First-principles data

With OFR2, we obtain for cubic TiV₄W intermetallic (F4̄3m) a unit-cell volume of 339.1 Å³ and a number of atoms in the cell of 24.